First-principles data

When Th2NbB6C3 in P6/mmm is calculated with r2SCAN meta-GGA, the Bader partial charge averaged over Th sites is 2.14 e, the Bader partial charge averaged over Nb sites is 1.37 e, the Bader partial charge averaged over B sites is 0.24 e and the Bader partial charge averaged over C sites is -2.37 e.
We ran r2SCAN with HSE06 band edges on N incorporated on the O sublattice (NO) in orthorhombic Ag2SO4 in Fddd (in the growth that favours it most) and found that its formation energy in the 0 charge state with the Fermi level at the valence band maximum is 3.57 eV and its formation energy in the -1 charge state with the Fermi level at the valence band maximum is 5.03 eV.
We ran HSE06+SOC on hole carriers in Sr2ZnGe2O7 melilite (remark: The holes are so heavy that they may hop rather than move in bands, which the calculation assumes) and found that its absolute Seebeck coefficient S(T = 900 K) at doping level N = 1e+18 cm⁻³ is 863 μV K⁻¹, its absolute Seebeck coefficient S(T = 900 K) at doping level N = 1e+19 cm⁻³ is 665 μV K⁻¹, its absolute Seebeck coefficient S(T = 900 K) at doping level N = 1e+20 cm⁻³ is 467 μV K⁻¹ and its absolute Seebeck coefficient S(T = 900 K) at doping level N = 1e+21 cm⁻³ is 269 μV K⁻¹.
When YCo2NiGa4 intermetallic in R-3m is calculated with r2SCAN meta-GGA, the T_MFA is 326 K, the Curie-Weiss temperature θ_CW is -72 K and the total magnon bandwidth W_mag is 230 meV.
When Fr2TlYBr6 in Fm-3m is calculated with r2SCAN+rVV10, the maximum bromine nuclear quadrupole resonance (NQR) frequency is 33.1 MHz.
We ran r2SCAN meta-GGA on the (1 0 1) surface of SrMgPdSn2 intermetallic in P4/nmm (top layer Sr, then MgSn) and found that its surface energy is 0.81 J m⁻².
When rubidium cobalt fluoride (RbCoF4) in P-1 is calculated with r2SCAN+U, the magnetic moment is 0.00 μ_B/atom.
When a GeV4S8(0 0 1) slab in I-4m2 (top layer 4 S, then 2 V) is calculated with r2SCAN meta-GGA, the surface energy is 0.33 J m⁻².